orthorhombic ZnBeTe2 in Pna21, orthorhombic by HSE06+D3 → total spin moment 0.00 μB per formula unit
trigonal V2S3Te in P3m1, trigonal by HSE12s (remark: another spin order may be lower) → total spin moment 2.70 μB per formula unit
CrF2 in P21/c by r²SCAN-L (remark: in its own antiferromagnetic order) → total spin moment 0.00 μB per formula unit
SrRe2Ge2 in I4/mmm by DFT-r2SCAN → total spin moment 0.55 μB per formula unit
Heusler FeNi2Si by DFT-PBE (remark: other calculations of this phase find no net moment) → total spin moment 3.04 μB per formula unit
TaWTi2 in F-43m by DFT-r2SCAN (remark: doubtful) → total spin moment 2.02 μB per formula unit
trigonal HfTaMoO6 in P-31c, trigonal by r²SCAN+U+rVV10 → total spin moment 0.00 μB per formula unit
monoclinic ZrTiTe4 in P2/m, monoclinic by r²SCAN+rVV10 → total spin moment 0.00 μB per formula unit
tetragonal Ta37As5Se12 in P4mm, tetragonal by r²SCAN+rVV10 → total spin moment 0.00 μB per formula unit
cubic NaSrCrH6 in F-43m, cubic by DFT-r2SCAN → total spin moment 0.00 μB per formula unit
orthorhombic Hf2Ti3In3 in Immm, orthorhombic by DFT-r2SCAN → total spin moment 0.00 μB per formula unit
orthorhombic HfCuSi in Pnma, orthorhombic by DFT-r2SCAN → total spin moment 0.00 μB per formula unit
orthorhombic La2Pd8Si3As2 in Cmce, orthorhombic by DFT-r2SCAN → total spin moment 0.00 μB per formula unit
monoclinic CsNiO2 in C2/c, monoclinic by DFT-r2SCAN (remark: the magnetic order is undecided) → total spin moment 1.0 μB per formula unit
orthorhombic Rb2NaTaSe4 in Fddd, orthorhombic by r²SCAN+rVV10 → total spin moment 0.00 μB per formula unit
cubic Ca2NiPd in Fm-3m, cubic by r²SCAN+rVV10 → total spin moment 0.00 μB per formula unit
NaLu2HF6 in C2/m by DFT-r2SCAN → total spin moment 0.00 μB per formula unit
MnCo4Ga3 in R-3m by DFT-PBEsol (remark: other calculations of this phase find no net moment) → total spin moment 4.51 μB per formula unit
monoclinic Na2ZnTiO4 in Pc, monoclinic by DFT-r2SCAN → total spin moment 0.00 μB per formula unit
cubic PuIn3 in Pm-3m, cubic by DFT-PBEsol (remark: not the ground state) → total spin moment 5.67 μB per formula unit
PdCo3 in Pmmm by DFT-PBEsol (remark: another spin order may be lower) → total spin moment 5.47 μB per formula unit
tetragonal Ti2Mn4AlSi in P4/mmm, tetragonal by DFT-r2SCAN (remark: the magnetic order is undecided) → total spin moment 8.0 μB per formula unit
tetragonal Na2MnScO3F in P4/nmm, tetragonal by r²SCAN+U → total spin moment 0.00 μB per formula unit
triclinic BaIn2Te4 in P1, triclinic by r²SCAN+rVV10 → total spin moment 0.00 μB per formula unit
monoclinic Ba3AlN3 in C2/m, monoclinic by DFT-r2SCAN → total spin moment 0.00 μB per formula unit
monoclinic La7Ir5 in C2/m, monoclinic by DFT-r2SCAN → total spin moment 0.00 μB per formula unit
monoclinic Zn2FeScO5 in C2/m, monoclinic by r²SCAN+U → total spin moment 0.00 μB per formula unit
cubic PuNi3 in Pm-3m, cubic by DFT-HSE06 (remark: doubtful; another spin order may be lower) → total spin moment 4.63 μB per formula unit
tetragonal Ni6RuZn in P4/mmm, tetragonal by DFT-r2SCAN → total spin moment 5.48 μB per formula unit
tetragonal Ce2InGe2 in P4/mbm, tetragonal by DFT (LDA) (remark: other calculations of this phase find no net moment) → total spin moment 1.06 μB per formula unit
Sr4Mn2V2O9 in Fmmm by PBE+U (remark: another spin order may be lower) → total spin moment 6.00 μB per formula unit
orthorhombic K3BO3 in Cmcm, orthorhombic by DFT-PBE → total spin moment 0.00 μB per formula unit